[PET-MAD-S 1.6 (machine-learned potential)] Pb2SnZnS4 (P4/mmm): volume of the conventional unit cell (Z = 1) = 193.9 Å³
[r2SCAN] BaPbSi2O6 (P2_1): volume of the conventional unit cell (20 atoms) = 316.8 Å³
[PBE] RuPtGeSi (P2_1): volume of the conventional unit cell = 115.0 Å³, number of formula units Z = 2
[r2SCAN] CuFeS2 (copper iron disulfide) (P-42m): volume of the conventional unit cell = 152.2 Å³, number of atoms in the cell = 8, volume per atom = 19.02 Å³
[r2SCAN] ZrAg5 (P4/mmm): volume of the conventional unit cell = 108.5 Å³, number of formula units Z = 1
[HSE06] Li2HgSiSe4 (I-42m): volume of the conventional unit cell (16 atoms) = 383.7 Å³
[r2SCAN] Lu6YOs3 (P4mm): volume of the conventional unit cell = 240.4 Å³, number of formula units Z = 1
[PET-MAD-S 1.6 (machine-learned potential)] V2Pt (Fmmm): volume of the conventional unit cell (12 atoms) = 167.1 Å³
[MACE-MPA-0 (machine-learned potential)] ScAl3O6 (Cm): volume of the conventional unit cell = 198.0 Å³, number of formula units Z = 2, volume per atom = 9.900 Å³
[r²SCAN+rVV10] OsAsS (P2_1): volume of the conventional unit cell (12 atoms) = 195.8 Å³, volume per atom = 16.32 Å³
[HSE06] Au2ZnGa2 (P-3m1): volume of the conventional unit cell = 89.81 Å³, number of formula units Z = 1, volume per atom = 17.96 Å³
[vdW-DF-cx] Cs2SrZnI2Br4 (I4/mmm): volume of the conventional unit cell (20 atoms) = 730.8 Å³
[MS1] PbN3Br (P2_1/m): volume of the conventional unit cell (10 atoms) = 190.0 Å³, volume per atom = 19.00 Å³
[r2SCAN] KN5 (potassium pentazolate) (Pnma): volume of the conventional unit cell (24 atoms) = 368.2 Å³
[LDA] ScAgTe2 (P-3m1): volume of the conventional unit cell (Z = 1) = 96.31 Å³, volume per atom = 24.08 Å³
[r2SCAN] NiCu4Zn4 (I4/mmm): volume of the conventional unit cell = 220.3 Å³, number of atoms in the cell = 18
[r2SCAN] MgInGaO4 (R3m): volume of the conventional unit cell (hexagonal axes) = 243.8 Å³, number of atoms in the cell = 21
[SevenNet-0 (machine-learned potential)] Nb2Mo2CN3 (P2/m): volume of the conventional unit cell = 86.10 Å³, number of formula units Z = 1
[r2SCAN] CeCrO2N (Pnma): volume of the conventional unit cell (Z = 4) = 225.8 Å³
[r2SCAN] CdTlAsSe (R3m): volume of the conventional unit cell (hexagonal axes, Z = 3) = 359.0 Å³
[r²SCAN+rVV10] Sc2Te3 (scandium sesquitelluride) (P2/m): volume of the conventional unit cell = 1192 Å³, number of formula units Z = 8
[LAK] CdHOBr (P6_3mc): volume of the conventional unit cell (Z = 2) = 136.0 Å³
[r²SCAN+rVV10] Cd2ZnTe3 (Imm2): volume of the conventional unit cell (Z = 2) = 387.5 Å³
[PBE] WAs (P6_3mc): volume of the conventional unit cell (4 atoms) = 69.66 Å³
[HSE12s+SOC] TiZn2Ga (P4/mmm): volume of the conventional unit cell (Z = 1) = 60.00 Å³
[r2SCAN] tetragonal NbRu: volume of the conventional unit cell (Z = 1) = 31.56 Å³
[PBEsol] TlBO3 (R-3c): volume of the conventional unit cell (hexagonal axes, 30 atoms) = 345.9 Å³
[LAK] Sc4SnGeSe2 (P2/m): volume of the conventional unit cell = 182.3 Å³, number of atoms in the cell = 8
[PBEsol] RaI3Br (P1): volume of the conventional unit cell = 424.5 Å³, number of formula units Z = 2
[r²SCAN+rVV10] C11H13NO3 (P2_1): volume of the conventional unit cell (56 atoms) = 512.4 Å³, volume per atom = 9.150 Å³
[r²SCAN+rVV10] CaLaCuTe3 (P2_1/m): volume of the conventional unit cell (Z = 2) = 376.4 Å³
[r²SCAN+SOC] Sc2WN4 (Fddd): volume of the conventional unit cell = 724.1 Å³, number of formula units Z = 8, volume per atom = 12.93 Å³